According to PBEsol+DMFT, Ni5Ag (P4/mmm, tetragonal) (fixed Ni5Cu cell) has a Sommerfeld coefficient γ of 92.40 mJ/(mol K²).

At the PBEsol+DMFT level, lithium ruthenate (Li2RuO3) (C2/m, monoclinic) (C2 configuration, 50% heteroatomic pairs) shows a Sommerfeld coefficient γ of 25.344 mJ/(mol K²).

At the PBEsol+DMFT level, orthorhombic cobalt diselenide (CoSe2) shows a Sommerfeld coefficient γ of 11.739 mJ/(mol K²). As measured, CoSe2 (pyrite, Pa-3) has a Sommerfeld coefficient of 18 mJ/(mol K²) (single crystal).

According to PBEsol+DMFT, Cu3AgBr4Cl4 (C2/m, monoclinic) has a Sommerfeld coefficient γ of 19.64 mJ/(mol K²).

According to PBEsol+DMFT, TiW2C2 (Immm) has a Sommerfeld coefficient γ of 5.220 mJ/(mol K²).

At the PBEsol+DMFT level, niobium disilicide (NbSi2) (P2_1/m, monoclinic) shows a Sommerfeld coefficient γ of 3.165 mJ/(mol K²). Experimentally, NbSi2 (P6222) has a Sommerfeld coefficient of 3.45 mJ/(mol K²) (low-temperature specific heat).

According to PBEsol+DMFT, distrontium cuprate (Sr2CuO3) (Immm, orthorhombic) has a Sommerfeld coefficient γ of 2.772 mJ/(mol K²).

At the PBEsol+DMFT level, CaHgNi4 (F-43m) shows a Sommerfeld coefficient γ of 38.544 mJ/(mol K²).

According to PBEsol+DMFT, VSi4 (Im-3m, cubic) has a Sommerfeld coefficient γ of 6.420 mJ/(mol K²).

At the PBEsol+DMFT level, Pd3In (R-3m, rhombohedral) shows a Sommerfeld coefficient γ of 4.788 mJ/(mol K²).

According to PBEsol+DMFT, ZrRhAl5 (P4/mmm, tetragonal) has a Sommerfeld coefficient γ of 5.376 mJ/(mol K²).

At the PBEsol+DMFT level, Ti2TaNi (110) (P4/mmm, tetragonal) (4.2 Å thick film) shows a Sommerfeld coefficient γ of 15.292 mJ/(mol K²).

At the PBEsol+DMFT level, MoSn4S10 (P-3m1) shows a Sommerfeld coefficient γ of 11.38 mJ/(mol K²).

At the PBEsol+DMFT level, TiAlN2 (P4/mmm, tetragonal) shows a Sommerfeld coefficient γ of 3.096 mJ/(mol K²).

At the PBEsol+DMFT level, WCoNi2Ge2 (P4mm, tetragonal) shows a Sommerfeld coefficient γ of 27.864 mJ/(mol K²).

According to PBEsol+DMFT, ordered Ta1.5Nb1.5Pt (R32, rhombohedral) has a Sommerfeld coefficient γ of 13.060 mJ/(mol K²).